First-principles data

According to DFT-HSE06, a H interstitial in O0.625Al0.25Si0.125 glass (⟨…⟩ over sites) (remark: this method missed its lab check; a learned potential made the glass; HSE06 spreads holes too much in silica) has a vertical CTL (0 → -1) vs. VBM of 5.64 eV and a vertical defect level below E_c, charge state 0 to -1 of 0.09 eV.
According to MS-B86bl, Ti2Ni in I4/mmm, no. 139 (cell parameters taken from Ti2Au) has an electronic density of states near the Fermi level (within about 0.2 eV) of 0.990 states/eV per atom and a Fermi velocity averaged over the Fermi surface of 2.970 10⁵ m/s.
At the DFT-HSE06 level, the (101) facet of YScO3 (yttrium scandate) in Ibca, no. 73 (terminated by YO2 over O, from the bulk band edges) shows a conduction band minimum below the vacuum level of 0.5 eV.
At the r2SCAN+SOC level, MgMoF6 in Fm-3m, no. 225 shows an electronic density of states near the Fermi level (within about 0.2 eV) of 0.745 states/eV per atom, a maximum local spin moment of 1.738 μ_B and a largest absolute orbital contribution to an atom's magnetic moment of 0.326 μ_B.
At the DFT-r2SCAN level, LaGaN in Cmcm shows a real relative permittivity (n² − k²) at 633 nm of 4.3 and an imaginary permittivity ε″ at 633 nm of 7.9.
According to r2SCAN+rVV10, CsRbVSe3 in C2/m has an average electron effective mass of 4.10 m₀.
At the DFT-r2SCAN level, HfMn in Fd-3m, no. 227 shows a bulk modulus K of 99 GPa.
At the r2SCAN + SOC level, Mg2InSbN4 in Pmn21, no. 31 shows an intrinsic Seebeck coefficient along the a axis at 900 K of -736 μV K⁻¹, a Seebeck coefficient S_b of the undoped material at 900 K of -768 μV K⁻¹ and a thermoelectric power of the undoped crystal parallel to the c axis at 900 K of -711 μV K⁻¹.
According to optB88-vdW, SnZr3STe7 in P3m1 (-3.6% biaxial strain in the (0001) plane, other dimensions held) has an electronic density of states near the Fermi level (within about 0.4 eV) of 0.391 states/eV per atom.
According to DFT-r2SCAN, MnAu6Ge in I4/mmm, no. 139 has a number of electrons in occupied 3d states per Mn atom of 5.4, an occupied Mn 3d band center relative to the Fermi level of -3.45 eV, a number of electrons in occupied 5d states per Au atom of 9.7, an occupied Au 5d band center relative to the Fermi level of -4.47 eV, a number of electrons in occupied 4s states per Ge atom of 1.8 and an occupied Ge 4s band center relative to the Fermi level of -7.88 eV.
At the r2SCAN+U level, Al4VO7 in Cmcm, no. 63 shows a √⟨u_a²⟩ of Al at 298 K of 0.066 Å, an rms displacement u_rms of Al along [010] at T = 298 K of 0.073 Å, an rms displacement of Al along c at 298 K of 0.065 Å, a √⟨u_a²⟩ of V at 298 K of 0.072 Å, an rms displacement u_rms of V along [010] at T = 298 K of 0.073 Å and an rms displacement of V along c at 298 K of 0.069 Å.
At the r2SCAN+rVV10 level, AgGa2Se4 in I-4, no. 82 shows a saturation magnetization of 0.043 T and an electron spin polarisation at ε_F of -11 %.